Compound  Space group  System  Method  Result
Rb₂PdH₄  P4₂/mnm, tetragonal  (100)-oriented surface, terminated by H over Rb₂PdH₂  r²SCAN  filled surface states above valence top 0.32 eV; tensile surface stress averaged over directions 0.1 N/m
Rb₂C₆O₄Br₂·2H₂O  P2₁/c, monoclinic  (101)-oriented surface, terminated by Br over a half layer of H and O  r2SCAN+rVV10  filled surface states above valence top 0.25 eV; tensile surface stress averaged over directions 0.1 N/m
Li4GeO4  Cmcm  (110) surface, ending in Li over 2 Li  r²SCAN  filled surface states above valence top 0.11 eV; empty surface states below conduction bottom 0.40 eV; tensile surface stress averaged over directions 0.4 N/m
SrHfO3  Pnma  (100) surface, ending in 2 O over SrO  r²SCAN  filled surface states above valence top 0.50 eV; tensile surface stress averaged over directions 1.0 N/m